Calculations on MgHF (space group Pmn2$_1$) with r²SCAN yield an energy spacing of the two uppermost valence bands of 1.98 eV.